Simulation summary

crystal & space group & method & result \\
\hline
Zn2Cd2SSe2Te & Amm2 & r²SCAN & cell volume V 420.3 Å³; number of atoms in the cell 16 \\
Co3Al4 & R-3m & r²SCAN & cell volume V (hexagonal axes, Z = 3) 266.5 Å³ \\
SrAl2S4 & I422 & rev-vdW-DF2 & cell volume V 326.9 Å³; number of atoms in the cell 14 \\
Cu$_2$Al & I4$_1$/amd & r2SCAN+D3(BJ)-ATM & cell volume V (24 atoms) 293.5 Å³; volume per atom 12.23 Å³ \\
AlGa2N3 & P3m1 & GGA-PBE & cell volume V 136.6 Å³; number of formula units Z 2; volume per atom 11.39 Å³ \\
Ba$_2$OsO$_5$ & Pnma & r²SCAN & cell volume V (32 atoms) 481.3 Å³ \\
AlLiSe2 & I-42d, no. 122 & r2SCAN0 & cell volume V 366.8 Å³; number of atoms in the cell 16; volume per atom 22.93 Å³ \\
BeGa2O4 & P-3m1 & r²SCAN & cell volume V 127.4 Å³; number of atoms in the cell 14 \\
AgBr3 & R-3m & PET-OMat-S (machine-learned potential) & cell volume V (hexagonal axes, Z = 3) 394.8 Å³ \\
anti-B-sesquioxide-type Mg3N2 & C2/m & PET-MAD-S 1.6 (machine-learned potential) & cell volume V (Z = 6) 344.3 Å³ \\
Cu$_3$Ag$_6$In$_2$ & C2/m & r²SCAN & cell volume V (Z = 2) 363.0 Å³ \\
RbKAg$_2$Se$_2$ & P4mm & vdW-DF-C09 & cell volume V 154.8 Å³; number of atoms in the cell 6 \\
Ba2MgAu6Al & R-3m & PET-OMat-S (machine-learned potential) & cell volume V (hexagonal axes) 774.2 Å³; number of formula units Z 3 \\
Sr$_3$LaV$_2$O$_8$ & Amm2 & r2SCAN+U & cell volume V 373.8 Å³; number of formula units Z 2; volume per atom 13.35 Å³ \\
KGeSb & P3m1 & r²SCAN & cell volume V 95.81 Å³; number of formula units Z 1 \\
Ti$_4$AgZn$_5$ & P4/mmm & r²SCAN & cell volume V 154.1 Å³; number of formula units Z 1 \\
ZnGaCr$_4$Se$_8$ & F$\bar{4}$3m & r²SCAN & cell volume V 1192 Å³; number of atoms in the cell 56; volume per atom 21.29 Å³ \\
Sr$_4$PSe$_2$Cl & I4/mmm & r2SCAN+rVV10 & cell volume V 477.0 Å³; number of atoms in the cell 16 \\
CuAu$_4$Ge & C2/m & r²SCAN & cell volume V 210.2 Å³; number of formula units Z 2; volume per atom 17.52 Å³ \\
AcInSi & Imma & r²SCAN & cell volume V 332.2 Å³; number of formula units Z 4; volume per atom 27.68 Å³ \\
PbHg$_2$ZnS$_4$ & R3m & PET-OMAD-S (machine-learned potential) & cell volume V (hexagonal axes, Z = 3) 610.9 Å³ \\
YPdGaO4 & I4mm & GGA-PBE & cell volume V (14 atoms) 190.8 Å³ \\
RbAg3Nb4O12 & Cm & r²SCAN & cell volume V 615.2 Å³; number of atoms in the cell 40 \\
K$_4$CaNi$_3$F$_{12}$ & Cmmm & PBE+U & cell volume V 580.8 Å³; number of formula units Z 2; volume per atom 14.52 Å³ \\